Crystal, Space group, Functional, net magnetization [μB/atom]
Pd9Al2Mn, #164, rVV10, 0.35